derived from HSE06, and from the study of doping limits (r2SCAN, against HSE06's band edges) run on LiP3H2 (Pna2_1) finished: span between the two doping limits = 1.52 eV
derived from HSE06, and from the study of doping limits (r2SCAN, against HSE06's band edges) run on CuSbS (Pnma) finished: span between the two doping limits = 1.49 eV
derived from HSE06, and from the study of doping limits (r2SCAN, against HSE06's band edges) run on CaMg9Si10As20 (I-4) finished: span between the two doping limits = 0.52 eV
derived from HSE06, and from the study of doping limits (r2SCAN, against HSE06's band edges) run on CuHg2InSe4 (Cm) finished: span between the two doping limits = 0.29 eV